First-principles data

crystal  space group  method  result
La3Pd2Zn2Ge4  Immm  DFT-r2SCAN  number of electrons in occupied 5d states per La atom 2.1; occupied La 5d band centre relative to E_F -2.58 eV; number of electrons in occupied 4f states per La atom 0.2; occupied La 4f band centre relative to E_F -1.65 eV; number of electrons in occupied 4d states per Pd atom 9.2; occupied Pd 4d band centre relative to E_F -3.37 eV
SrCaPdAu  Amm2  DFT-r2SCAN  number of electrons in occupied 4d states per Pd atom 9.7; occupied Pd 4d band centre relative to E_F -2.55 eV; number of electrons in occupied 5d states per Au atom 9.8; occupied Au 5d band centre relative to E_F -4.87 eV
Au3GaSi  Cmcm  DFT-r2SCAN  number of electrons in occupied 5d states per Au atom 9.6; occupied Au 5d band centre relative to E_F -4.58 eV; number of electrons in occupied 4s states per Ga atom 1.4; occupied Ga 4s band centre relative to E_F -6.09 eV; number of electrons in occupied 4p states per Ga atom 2.0; occupied Ga 4p band centre relative to E_F -3.76 eV
Mg8PtIn2  #71  DFT-r2SCAN  number of electrons in occupied 5d states per Pt atom 9.5; occupied Pt 5d band centre relative to E_F -3.56 eV; number of electrons in occupied 5s states per In atom 1.7; occupied In 5s band centre relative to E_F -5.88 eV; number of electrons in occupied 5p states per In atom 3.9; occupied In 5p band centre relative to E_F -2.46 eV
Cs3SrCd2F9  P-3m1  DFT-r2SCAN  number of electrons in occupied 5p states per Cs atom 5.9; centre of gravity of the occupied Cs 5p states with respect to the top of the valence band -5.20 eV; number of electrons in occupied 4d states per Cd atom 9.9; centre of gravity of the occupied Cd 4d states with respect to the top of the valence band -4.85 eV; number of electrons in occupied 2p states per F atom 5.8; centre of gravity of the occupied F 2p states with respect to the top of the valence band -1.41 eV
Cu4Au3Ge  P4/mmm  DFT-r2SCAN  number of electrons in occupied 4p states per Ge atom 3.0; occupied Ge 4p band centre relative to E_F -4.45 eV
Rb3NpSe4  #13  r2SCAN+rVV10  number of electrons in occupied 4p states per Rb atom 6.0; centre of gravity of the occupied Rb 4p states with respect to the top of the valence band -10.41 eV; number of electrons in occupied 6d states per Np atom 2.5; number of electrons in occupied 5f states per Np atom 3.9; centre of gravity of the occupied Np 5f states with respect to the top of the valence band -0.88 eV; number of electrons in occupied 4p states per Se atom 4.7
CrSnIrO6  #102  r2SCAN+U  number of electrons in occupied 5d states per Ir atom 6.4; centre of gravity of the occupied Ir 5d states with respect to the top of the valence band -3.83 eV; number of electrons in occupied 2p states per O atom 4.9; centre of gravity of the occupied O 2p states with respect to the top of the valence band -3.84 eV
Ho4RhCd  F-43m  DFT-r2SCAN  number of electrons in occupied 5d states per Ho atom 2.1; occupied Ho 5d band centre relative to E_F -1.57 eV; number of electrons in occupied 4d states per Rh atom 8.4; occupied Rh 4d band centre relative to E_F -2.82 eV; number of electrons in occupied 4d states per Cd atom 9.9; occupied Cd 4d band centre relative to E_F -8.85 eV
SrMgRhZn2  #123  DFT-r2SCAN  number of electrons in occupied 4d states per Rh atom 9.0; occupied Rh 4d band centre relative to E_F -2.50 eV; number of electrons in occupied 3d states per Zn atom 10; occupied Zn 3d band centre relative to E_F -7.00 eV
Hf6ZnBi2  #189  DFT-r2SCAN  number of electrons in occupied 5d states per Hf atom 3.2; occupied Hf 5d band centre relative to E_F -1.76 eV; number of electrons in occupied 3d states per Zn atom 9.9; occupied Zn 3d band centre relative to E_F -7.40 eV; number of electrons in occupied 6s states per Bi atom 1.5; occupied Bi 6s band centre relative to E_F -12.10 eV
C12H17IO3  #4  r2SCAN+rVV10  number of electrons in occupied 5p states per I atom 5.1; centre of gravity of the occupied I 5p states with respect to the top of the valence band -0.81 eV
Cu2UO2(AsO4)2  C2/m  r2SCAN+U  number of electrons in occupied 3d states per Cu atom 9.2; centre of gravity of the occupied Cu 3d states with respect to the top of the valence band -3.29 eV; number of electrons in occupied 6d states per U atom 1.7; centre of gravity of the occupied U 6d states with respect to the top of the valence band -3.19 eV; number of electrons in occupied 5f states per U atom 2.6; centre of gravity of the occupied U 5f states with respect to the top of the valence band -1.60 eV
NiPd14Te  Amm2  DFT-r2SCAN  number of electrons in occupied 3d states per Ni atom 8.7; occupied Ni 3d band centre relative to E_F -1.91 eV; number of electrons in occupied 4d states per Pd atom 9.3; occupied Pd 4d band centre relative to E_F -2.56 eV; number of electrons in occupied 5s states per Te atom 1.7; occupied Te 5s band centre relative to E_F -12.80 eV
RbHg2F  #63  r2SCAN+rVV10  number of electrons in occupied 4p states per Rb atom 6.0; centre of gravity of the occupied Rb 4p states with respect to the top of the valence band -9.35 eV; number of electrons in occupied 5d states per Hg atom 10; centre of gravity of the occupied Hg 5d states with respect to the top of the valence band -6.37 eV; number of electrons in occupied 2p states per F atom 5.8; centre of gravity of the occupied F 2p states with respect to the top of the valence band -2.27 eV
SrMg2Sn2  #129  DFT-r2SCAN  number of electrons in occupied 5s states per Sn atom 1.7; occupied Sn 5s band centre relative to E_F -7.63 eV; number of electrons in occupied 5p states per Sn atom 4.0; occupied Sn 5p band centre relative to E_F -2.39 eV
NaSr2CeS4  #10  r2SCAN+rVV10  number of electrons in occupied 5d states per Ce atom 1.7; number of electrons in occupied 4f states per Ce atom 1.2; centre of gravity of the occupied Ce 4f states with respect to the top of the valence band -0.25 eV; number of electrons in occupied 3p states per S atom 5.1; centre of gravity of the occupied S 3p states with respect to the top of the valence band -2.84 eV
ordered In0.5Al0.5F3  #12  r2SCAN+rVV10  number of electrons in occupied 2p states per F atom 5.6; centre of gravity of the occupied F 2p states with respect to the top of the valence band -1.58 eV
Ru2MoAl  #123  DFT-r2SCAN  number of electrons in occupied 4d states per Ru atom 7.4; occupied Ru 4d band centre relative to E_F -3.02 eV; number of electrons in occupied 4d states per Mo atom 5.0; occupied Mo 4d band centre relative to E_F -3.21 eV; number of electrons in occupied 3p states per Al atom 2.1; occupied Al 3p band centre relative to E_F -4.10 eV
BaGa4  #139  DFT-r2SCAN  number of electrons in occupied 5p states per Ba atom 5.9; occupied Ba 5p band centre relative to E_F -13.71 eV; number of electrons in occupied 4s states per Ga atom 1.1; occupied Ga 4s band centre relative to E_F -6.37 eV; number of electrons in occupied 4p states per Ga atom 2.3; occupied Ga 4p band centre relative to E_F -3.25 eV
FrSb(AsO4)2  #147  DFT-r2SCAN  number of electrons in occupied 4p states per As atom 1.2; centre of gravity of the occupied As 4p states with respect to the top of the valence band -4.54 eV; number of electrons in occupied 2p states per O atom 5.0; centre of gravity of the occupied O 2p states with respect to the top of the valence band -2.28 eV
FeScF6  #225  r2SCAN+U  number of electrons in occupied 3d states per Fe atom 5.5; centre of gravity of the occupied Fe 3d states with respect to the top of the valence band -4.58 eV; number of electrons in occupied 3d states per Sc atom 1.0; centre of gravity of the occupied Sc 3d states with respect to the top of the valence band -2.24 eV; number of electrons in occupied 2p states per F atom 5.6; centre of gravity of the occupied F 2p states with respect to the top of the valence band -1.58 eV
FrK2Ag3Sb2  R-3m  r2SCAN+rVV10  number of electrons in occupied 5p states per Sb atom 4.4; centre of gravity of the occupied Sb 5p states with respect to the top of the valence band -1.14 eV
Ba2YPtO6  #225  DFT-r2SCAN  number of electrons in occupied 2p states per O atom 5.0; occupied O 2p band centre relative to E_F -2.57 eV
K7CaGd2B15O30  #155  DFT-r2SCAN  number of electrons in occupied 2p states per B atom 1.1; centre of gravity of the occupied B 2p states with respect to the top of the valence band -4.66 eV; number of electrons in occupied 2p states per O atom 5.0; centre of gravity of the occupied O 2p states with respect to the top of the valence band -2.62 eV
TaNiIrZn  #119  DFT-r2SCAN  number of electrons in occupied 3d states per Zn atom 9.9; occupied Zn 3d band centre relative to E_F -7.88 eV
Ba2RuO5(OH)  Cm  DFT-r2SCAN  number of electrons in occupied 1s states per H atom 0.3; centre of gravity of the occupied H 1s states with respect to the top of the valence band -5.98 eV
FrCuAm2S4  #63  r2SCAN+rVV10  number of electrons in occupied 3d states per Cu atom 9.6; occupied Cu 3d band centre relative to E_F -2.43 eV; number of electrons in occupied 6d states per Am atom 1.9; number of electrons in occupied 5f states per Am atom 6.5; occupied Am 5f band centre relative to E_F -0.70 eV; number of electrons in occupied 3p states per S atom 4.7
K2HfCl2F4  #12  DFT-r2SCAN  number of electrons in occupied 3p states per K atom 6.0; centre of gravity of the occupied K 3p states with respect to the top of the valence band -10.40 eV; number of electrons in occupied 5d states per Hf atom 1.6; centre of gravity of the occupied Hf 5d states with respect to the top of the valence band -2.74 eV; number of electrons in occupied 3p states per Cl atom 5.6; centre of gravity of the occupied Cl 3p states with respect to the top of the valence band -0.62 eV
Ag3Au4Al2  #12  DFT-r2SCAN  number of electrons in occupied 4d states per Ag atom 9.8; occupied Ag 4d band centre relative to E_F -5.04 eV; number of electrons in occupied 5d states per Au atom 9.7; occupied Au 5d band centre relative to E_F -5.11 eV; number of electrons in occupied 3p states per Al atom 2.5; occupied Al 3p band centre relative to E_F -4.27 eV
NiPtRhO6  #163  r2SCAN+U  number of electrons in occupied 3d states per Ni atom 8.1; occupied Ni 3d band centre relative to E_F -3.44 eV; number of electrons in occupied 5d states per Pt atom 7.4; occupied Pt 5d band centre relative to E_F -4.64 eV; number of electrons in occupied 4d states per Rh atom 6.8; occupied Rh 4d band centre relative to E_F -4.03 eV
Ba3Cu2O4Cl2  #51  r2SCAN+U  number of electrons in occupied 5p states per Ba atom 5.9; centre of gravity of the occupied Ba 5p states with respect to the top of the valence band -11.55 eV; number of electrons in occupied 3d states per Cu atom 9.3; centre of gravity of the occupied Cu 3d states with respect to the top of the valence band -3.78 eV; number of electrons in occupied 2p states per O atom 5.3; centre of gravity of the occupied O 2p states with respect to the top of the valence band -2.17 eV